1. TaRu (Cmcm, orthorhombic): MACE-MPA-0 (machine-learned potential) volume of the unit cell 130.2 Å³, number of atoms in the cell 8, volume per atom 16.28 Å³
2. Ca3Ni2Sn7 (Cmmm, orthorhombic): r2SCAN meta-GGA volume of the unit cell (24 atoms) 579.4 Å³, volume per atom 24.14 Å³
3. hcp Al (P63/mmc): OFR2 volume of the conventional unit cell 31.90 Å³, number of atoms in the cell 2, volume per atom 15.95 Å³
4. C2H3HgClN (P21/m): r2SCAN+D3(BJ) conventional cell volume (Z = 2) 208.0 Å³
5. AcCuSn (P42mc): r2SCAN meta-GGA cell volume 328.3 Å³, number of atoms in the cell 12, volume per atom 27.36 Å³
6. Nb2OsB2 (P4/mnc, tetragonal): r2SCAN meta-GGA unit cell volume (Z = 4) 238.8 Å³
7. Ga4AlP5 (Imm2, orthorhombic): DFT (PBE) conventional cell volume 417.1 Å³, number of formula units Z 2
8. Hg3S2Se (C2, monoclinic): MACE-MPA-0+D3(BJ) (machine-learned potential) conventional cell volume 298.0 Å³, number of atoms in the cell 12
9. corundum-type gallium oxide: DFT (PBEsol) cell volume (hexagonal axes, 30 atoms) 290.7 Å³
10. Na3Ce2MnS6 (C2/m): r2SCAN meta-GGA volume of the unit cell 545.3 Å³, number of atoms in the cell 24
11. CoIr2S5 (P-1, triclinic): r2SCAN+rVV10 volume of the conventional unit cell 250.4 Å³, number of atoms in the cell 16, volume per atom 15.65 Å³
12. Zr2AuAg (Cmmm, orthorhombic): DFT (PBEsol) volume of the unit cell 150.9 Å³, number of formula units Z 2
13. Hf3Co3Ge2Si (P-6): DFT (PBEsol) unit cell volume (Z = 1) 130.8 Å³, volume per atom 14.54 Å³
14. Tl2HfSe3 (P2_1/m, monoclinic): r2SCAN meta-GGA unit cell volume 344.6 Å³, number of formula units Z 2, volume per atom 28.72 Å³
15. zinc-blende BeSe (F-43m): PET-OMAD-S (machine-learned potential) unit cell volume (Z = 4) 135.1 Å³
16. CdAsBr (P2_1/m, monoclinic): HSE06+D3(BJ) unit cell volume (6 atoms) 167.5 Å³
17. Sc2O3 (P63/mmc): MACE-MPA-0+D3(BJ) (machine-learned potential) unit-cell volume 123.1 Å³, number of atoms in the cell 10, volume per atom 12.31 Å³
18. Ti2Si (I4/mcm, tetragonal): HSE06 hybrid DFT volume of the conventional unit cell 183.1 Å³, number of atoms in the cell 12, volume per atom 15.26 Å³
19. 2H-tungsten diselenide (P6_3/mmc, hexagonal): DFT (PBEsol) unit cell volume 122.6 Å³, number of atoms in the cell 6
20. CuAu-ordered GaAlN2: PBEsol+D3(BJ) conventional cell volume (4 atoms) 43.29 Å³, volume per atom 10.82 Å³
21. NbMo6 (R-3m, rhombohedral): MACE-MPA-0 (machine-learned potential) conventional cell volume (hexagonal axes, 21 atoms) 336.1 Å³
22. RuNiGaAl (Pmmm): DFT (PBEsol) volume of the conventional unit cell 50.18 Å³, number of atoms in the cell 4
23. L10 PdNi (P4/mmm): DFT (PBEsol) cell volume V (2 atoms) 25.23 Å³
24. La3B2N4 (Immm, orthorhombic): r2SCAN meta-GGA cell volume (18 atoms) 256.5 Å³
25. NiPtPd4Tl2 (Cmmm, orthorhombic): SOGGA conventional cell volume 248.8 Å³, number of formula units Z 2, volume per atom 15.55 Å³
26. titanium orthosilicate (TiSiO4) (F-43m, cubic): DFT-LDA conventional cell volume (Z = 4) 487.3 Å³, volume per atom 20.30 Å³
27. InCuPbS3 (Cmcm, orthorhombic): r2SCAN meta-GGA conventional cell volume 503.7 Å³, number of atoms in the cell 24
28. TiHfSn2S8 (P2/m, monoclinic): r2SCAN+D3(BJ) unit-cell volume 264.3 Å³, number of atoms in the cell 12, volume per atom 22.03 Å³
29. La2AuZn5 (Cmcm, orthorhombic): r2SCAN meta-GGA cell volume (32 atoms) 664.0 Å³
30. Sc5GeSe5 (C2/m, monoclinic): r2SCAN+SOC unit cell volume (Z = 2) 486.2 Å³
31. ZnCd7SeTe7 (Pmm2): r2SCAN meta-GGA unit-cell volume (16 atoms) 537.5 Å³
32. Na3AgZr2Se6 (C2/m): r2SCAN meta-GGA unit cell volume (Z = 2) 567.1 Å³